{"formula": "K2WCl6", "sg": "C2/m, no. 12", "xc": "r2SCAN+U+rVV10 shifted to the HSE06 gap", "calculated absorption onset energy minus bandgap [eV]": 0.22, "direct absorption onset at α = 10 μm⁻¹ [eV]": 2.90, "direct optical absorption coefficient α at λ = 589 nm [per μm]": 0.00, "η_max of an ideal 0.5 μm thick solar cell (direct transitions only) [%]": 9.5}
{"formula": "C20H14I2N4O2", "sg": "P-1", "xc": "r2SCAN+rVV10 shifted to the HSE06 gap", "calculated absorption onset energy minus bandgap [eV]": 0.28, "direct absorption onset at α = 10 μm⁻¹ [eV]": 3.50, "direct optical absorption coefficient α at λ = 589 nm [per μm]": 0.00, "η_max of an ideal 0.5 μm thick solar cell (direct transitions only) [%]": 1.6}
{"formula": "GdNpO4", "sg": "P4/mmm", "xc": "r2SCAN shifted to the HSE06 gap", "calculated absorption onset energy minus bandgap [eV]": 0.54, "direct absorption onset at α = 10 μm⁻¹ [eV]": 2.69, "direct optical absorption coefficient α at λ = 589 nm [per μm]": 0.00, "η_max of an ideal 0.5 μm thick solar cell (direct transitions only) [%]": 10.3}
{"formula": "BaSnS2", "sg": "P2_1/c, no. 14", "xc": "r2SCAN+rVV10 shifted to the HSE06 gap", "calculated absorption onset energy minus bandgap [eV]": 0.22, "direct absorption onset at α = 10 μm⁻¹ [eV]": 2.87, "direct optical absorption coefficient α at λ = 589 nm [per μm]": 0.00, "η_max of an ideal 0.5 μm thick solar cell (direct transitions only) [%]": 9.7}
{"formula": "CeHPo", "sg": "P-6m2, no. 187", "xc": "r2SCAN shifted to the HSE06 gap", "calculated absorption onset energy minus bandgap [eV]": 0.19, "direct absorption onset at α = 10 μm⁻¹ [eV]": 2.53, "direct optical absorption coefficient α at λ = 589 nm [per μm]": 0.00, "η_max of an ideal 0.5 μm thick solar cell (direct transitions only) [%]": 12.4}
{"formula": "SrThN2", "sg": "R-3m, no. 166", "xc": "r2SCAN shifted to the HSE06 gap + spin-orbit coupling", "calculated absorption onset energy minus bandgap [eV]": 0.06, "direct absorption onset at α = 10 μm⁻¹ [eV]": 2.64, "direct optical absorption coefficient α at λ = 589 nm [per μm]": 3.7, "η_max of an ideal 0.5 μm thick solar cell (direct transitions only) [%]": 27.1}
{"formula": "MnInTeO6", "sg": "Pc, no. 7", "xc": "r2SCAN+U shifted to the HSE06 gap", "calculated absorption onset energy minus bandgap [eV]": 0.45, "direct absorption onset at α = 10 μm⁻¹ [eV]": 2.77, "direct optical absorption coefficient α at λ = 589 nm [per μm]": 0.00, "η_max of an ideal 0.5 μm thick solar cell (direct transitions only) [%]": 6.2}
{"formula": "Ba5Bi5O13", "sg": "C2, no. 5", "xc": "r2SCAN shifted to the HSE06 gap", "calculated absorption onset energy minus bandgap [eV]": 0.02, "direct absorption onset at α = 10 μm⁻¹ [eV]": 2.62, "direct optical absorption coefficient α at λ = 589 nm [per μm]": 6.9, "η_max of an ideal 0.5 μm thick solar cell (direct transitions only) [%]": 30.0}
{"formula": "RuMo2Se4", "sg": "P-1", "xc": "r2SCAN shifted to the HSE06 gap", "calculated absorption onset energy minus bandgap [eV]": 0.01, "direct absorption onset at α = 10 μm⁻¹ [eV]": 1.43, "direct optical absorption coefficient α at λ = 589 nm [per μm]": 28, "η_max of an ideal 0.5 μm thick solar cell (direct transitions only) [%]": 29.7}
{"formula": "CsMnS2", "sg": "C2/c, no. 15", "xc": "r2SCAN+rVV10 shifted to the HSE06 gap", "calculated absorption onset energy minus bandgap [eV]": 0.21, "direct absorption onset at α = 10 μm⁻¹ [eV]": 3.07, "direct optical absorption coefficient α at λ = 589 nm [per μm]": 2.1, "η_max of an ideal 0.5 μm thick solar cell (direct transitions only) [%]": 26.2}
{"formula": "Li3Ba2USe6", "sg": "C2/m, no. 12", "xc": "r2SCAN+rVV10 shifted to the HSE06 gap", "calculated absorption onset energy minus bandgap [eV]": 0.23, "direct absorption onset at α = 10 μm⁻¹ [eV]": 2.64, "direct optical absorption coefficient α at λ = 589 nm [per μm]": 0.00, "η_max of an ideal 0.5 μm thick solar cell (direct transitions only) [%]": 15.0}
{"formula": "K2Ti2Se5", "sg": "C2/c, no. 15", "xc": "r2SCAN+rVV10 shifted to the HSE06 gap", "calculated absorption onset energy minus bandgap [eV]": 0.24, "direct absorption onset at α = 10 μm⁻¹ [eV]": 2.09, "direct optical absorption coefficient α at λ = 589 nm [per μm]": 11, "η_max of an ideal 0.5 μm thick solar cell (direct transitions only) [%]": 20.5}
{"formula": "ZnCoFe4O8", "sg": "R3m, no. 160", "xc": "r2SCAN+U shifted to the HSE06 gap", "calculated absorption onset energy minus bandgap [eV]": 0.84, "direct absorption onset at α = 10 μm⁻¹ [eV]": 3.48, "direct optical absorption coefficient α at λ = 589 nm [per μm]": 0.00, "η_max of an ideal 0.5 μm thick solar cell (direct transitions only) [%]": 3.7}
{"formula": "Li4TmY3Se8", "sg": "R-3m", "xc": "r2SCAN shifted to the HSE06 gap", "remark": "4f levels left out", "calculated absorption onset energy minus bandgap [eV]": 1.15, "direct absorption onset at α = 10 μm⁻¹ [eV]": 3.60, "direct optical absorption coefficient α at λ = 589 nm [per μm]": 0.00, "η_max of an ideal 0.5 μm thick solar cell (direct transitions only) [%]": 0.9}
{"formula": "Ag2HgCl2F2", "sg": "C2/m, no. 12", "xc": "r2SCAN shifted to the HSE06 gap", "calculated absorption onset energy minus bandgap [eV]": 0.44, "direct absorption onset at α = 10 μm⁻¹ [eV]": 3.54, "direct optical absorption coefficient α at λ = 589 nm [per μm]": 0.00, "η_max of an ideal 0.5 μm thick solar cell (direct transitions only) [%]": 10.3}
{"formula": "Y4CrOS6", "sg": "Pmn2_1, no. 31", "xc": "r2SCAN shifted to the HSE06 gap", "calculated absorption onset energy minus bandgap [eV]": 0.21, "direct absorption onset at α = 10 μm⁻¹ [eV]": 3.65, "direct optical absorption coefficient α at λ = 589 nm [per μm]": 0.00, "η_max of an ideal 0.5 μm thick solar cell (direct transitions only) [%]": 8.0}
{"formula": "FrCmTe2", "sg": "R-3m, no. 166", "xc": "r2SCAN+rVV10 shifted to the HSE06 gap", "calculated absorption onset energy minus bandgap [eV]": 0.18, "direct absorption onset at α = 10 μm⁻¹ [eV]": 2.71, "direct optical absorption coefficient α at λ = 589 nm [per μm]": 0.66, "η_max of an ideal 0.5 μm thick solar cell (direct transitions only) [%]": 17.8}
{"formula": "Mn3FeNb8O24", "sg": "P2, no. 3", "xc": "r2SCAN+U shifted to the HSE06 gap", "calculated absorption onset energy minus bandgap [eV]": 0.13, "direct absorption onset at α = 10 μm⁻¹ [eV]": 3.36, "direct optical absorption coefficient α at λ = 589 nm [per μm]": 0.00, "η_max of an ideal 0.5 μm thick solar cell (direct transitions only) [%]": 7.0}
{"formula": "AgNbS4", "sg": "P1", "xc": "r2SCAN shifted to the HSE06 gap", "calculated absorption onset energy minus bandgap [eV]": 0.04, "direct absorption onset at α = 10 μm⁻¹ [eV]": 2.08, "η_max of an ideal 0.5 μm thick solar cell (direct transitions only) [%]": 22.1}
{"formula": "LiPdPaS3", "sg": "Cmcm, no. 63", "xc": "r2SCAN+rVV10 shifted to the HSE06 gap", "calculated absorption onset energy minus bandgap [eV]": 0.45, "direct absorption onset at α = 10 μm⁻¹ [eV]": 2.10, "direct optical absorption coefficient α at λ = 589 nm [per μm]": 11, "η_max of an ideal 0.5 μm thick solar cell (direct transitions only) [%]": 17.1}
{"formula": "Cs4HoY3Se8", "sg": "R-3m, no. 166", "xc": "r2SCAN+rVV10 shifted to the HSE06 gap", "remark": "4f levels left out", "calculated absorption onset energy minus bandgap [eV]": 0.72, "direct absorption onset at α = 10 μm⁻¹ [eV]": 3.43, "direct optical absorption coefficient α at λ = 589 nm [per μm]": 0.00, "η_max of an ideal 0.5 μm thick solar cell (direct transitions only) [%]": 1.6}
{"formula": "Na3NpPu3S8", "sg": "R-3m", "xc": "r2SCAN+rVV10 shifted to the HSE06 gap", "calculated absorption onset energy minus bandgap [eV]": 0.21, "direct absorption onset at α = 10 μm⁻¹ [eV]": 2.90, "direct optical absorption coefficient α at λ = 589 nm [per μm]": 0.00, "η_max of an ideal 0.5 μm thick solar cell (direct transitions only) [%]": 16.0}
{"formula": "K2MnV4O12", "sg": "P21/c", "xc": "r2SCAN+U shifted to the HSE06 gap", "calculated absorption onset energy minus bandgap [eV]": 0.16, "direct absorption onset at α = 10 μm⁻¹ [eV]": 4.24, "direct optical absorption coefficient α at λ = 589 nm [per μm]": 0.00, "η_max of an ideal 0.5 μm thick solar cell (direct transitions only) [%]": 8.1}
{"formula": "YGaTe3", "sg": "Ama2, no. 40", "xc": "r2SCAN+rVV10 shifted to the HSE06 gap", "calculated absorption onset energy minus bandgap [eV]": 0.71, "direct absorption onset at α = 10 μm⁻¹ [eV]": 2.37, "direct optical absorption coefficient α at λ = 589 nm [per μm]": 5.9, "η_max of an ideal 0.5 μm thick solar cell (direct transitions only) [%]": 17.3}
{"formula": "FrAuPo", "sg": "Pmma", "xc": "r2SCAN+rVV10 shifted to the HSE06 gap", "calculated absorption onset energy minus bandgap [eV]": 0.41, "direct absorption onset at α = 10 μm⁻¹ [eV]": 2.43, "η_max of an ideal 0.5 μm thick solar cell (direct transitions only) [%]": 18.2}
{"formula": "Cd2RhF8", "sg": "C2/m, no. 12", "xc": "r2SCAN shifted to the HSE06 gap", "calculated absorption onset energy minus bandgap [eV]": 0.05, "direct absorption onset at α = 10 μm⁻¹ [eV]": 2.40, "direct optical absorption coefficient α at λ = 589 nm [per μm]": 0.00, "η_max of an ideal 0.5 μm thick solar cell (direct transitions only) [%]": 7.8}
{"formula": "FrPdH", "sg": "Cmcm, no. 63", "xc": "r2SCAN+rVV10 shifted to the HSE06 gap", "calculated absorption onset energy minus bandgap [eV]": 0.11, "direct absorption onset at α = 10 μm⁻¹ [eV]": 2.53, "direct optical absorption coefficient α at λ = 589 nm [per μm]": 2.8, "η_max of an ideal 0.5 μm thick solar cell (direct transitions only) [%]": 21.3}
{"formula": "PaIBr6", "sg": "C2/m, no. 12", "xc": "r2SCAN+rVV10 shifted to the HSE06 gap", "calculated absorption onset energy minus bandgap [eV]": 0.14, "direct absorption onset at α = 10 μm⁻¹ [eV]": 3.04, "direct optical absorption coefficient α at λ = 589 nm [per μm]": 0.00, "η_max of an ideal 0.5 μm thick solar cell (direct transitions only) [%]": 8.0}
{"formula": "Al2Te5", "sg": "C2/m", "xc": "r2SCAN+rVV10 shifted to the HSE06 gap", "calculated absorption onset energy minus bandgap [eV]": 0.45, "direct absorption onset at α = 10 μm⁻¹ [eV]": 2.11, "η_max of an ideal 0.5 μm thick solar cell (direct transitions only) [%]": 18.1}
{"formula": "Tl4TmBi3S8", "sg": "R-3m, no. 166", "xc": "r2SCAN+rVV10 shifted to the HSE06 gap", "remark": "4f levels left out", "calculated absorption onset energy minus bandgap [eV]": 0.48, "direct absorption onset at α = 10 μm⁻¹ [eV]": 2.31, "direct optical absorption coefficient α at λ = 589 nm [per μm]": 5.8, "η_max of an ideal 0.5 μm thick solar cell (direct transitions only) [%]": 20.0}
{"formula": "ZnIn2S4", "sg": "P2/m", "xc": "r2SCAN+rVV10 shifted to the HSE06 gap", "calculated absorption onset energy minus bandgap [eV]": 0.12, "direct absorption onset at α = 10 μm⁻¹ [eV]": 3.60, "direct optical absorption coefficient α at λ = 589 nm [per μm]": 0.00, "η_max of an ideal 0.5 μm thick solar cell (direct transitions only) [%]": 8.9}
{"formula": "InOsO4", "sg": "P21/c", "xc": "r2SCAN shifted to the HSE06 gap", "calculated absorption onset energy minus bandgap [eV]": 0.09, "direct absorption onset at α = 10 μm⁻¹ [eV]": 2.05, "direct optical absorption coefficient α at λ = 589 nm [per μm]": 10, "η_max of an ideal 0.5 μm thick solar cell (direct transitions only) [%]": 25.8}